{"compound": "AuBiF8", "space_group": "P2_1/m, #11", "method": "r2SCAN+rVV10", "cell volume V [Å³]": 280.0, "number of atoms in the cell": 20}
{"compound": "P2SSe2", "space_group": "Immm, #71", "method": "MACE-MPA-0 (machine-learned potential)", "cell volume V [Å³]": 210.7, "number of atoms in the cell": 10, "volume per atom [Å³]": 21.07}